Calculated properties

formula & space group & case & theory & remark & net spin moment of the cell [μB] & largest spin moment on one atom [μB] \\
\hline
orthorhombic MgCoGeO4 & Imma & Ga atom occupying a Ge lattice site, substituted fraction x = 1/4 & r²SCAN & doubtful & 0.000 & 2.555 \\